Simulation summary

Crystal; Space group; Method; Lattice thermal conductivity along a at 300 K by the Boltzmann equation in r2SCAN [W/(m K)]; Lattice thermal conductivity along b at 300 K by the Boltzmann equation in r2SCAN [W/(m K)]; Lattice thermal conductivity along c at 300 K by the Boltzmann equation in r2SCAN [W/(m K)]; Free path beyond which half of the heat is carried at 300 K by the Boltzmann equation in r2SCAN [nm]; Mean lattice thermal conductivity with one isotope of each element at 300 K by the Boltzmann equation in r2SCAN [W/(m K)]; Share of the heat-carrying phonons' scattering that is by four-phonon collisions at 300 K by the Boltzmann equation in r2SCAN [%]
ZnSc2O4; Fd-3m; DFT-r2SCAN; 15.26; 15.26; 15.26; 98.6; 15.47; 5.1
defect chalcopyrite CdGa2Se4; I-4; DFT-r2SCAN; 4.65; 4.65; 5.35; 97.2; 4.98; 9.8